- MgCo₄Ni₂Si₆ (Cmmm, orthorhombic): DFT-PBE (remark: another spin order may be lower) net moment 0.70 μB/formula unit
- Ti₅V₁₄O₂₄ (P3̄m1, trigonal): r2SCAN+U magnetic moment per formula unit 0.00 μB
- Sr₆Mn₃FeO₁₄ (Amm2, orthorhombic): DFT-r2SCAN (remark: the magnetic order is undecided) total magnetic moment 7.00 μB per formula unit
- SbAsO₄ (P2₁/m, monoclinic): r2SCAN+D4 net magnetic moment 0.00 μB per formula unit
- NbCr₂MnO₈ (Cm, monoclinic): DFT-PBEsol (remark: another spin order may be lower) magnetic moment 8.00 μB per formula unit
- barium metaantimonate (BaSb₂O₆) (P3̄1m, trigonal): r2SCAN+rVV10 total magnetic moment per formula unit 0.00 Bohr magnetons
- YScZrO₅ (P2₁/c, monoclinic): DFT-r2SCAN magnetic moment per formula unit 0.00 μB
- CuAlF₆ (R3̄, rhombohedral): SOGGA11 magnetic moment per formula unit 2.0 μB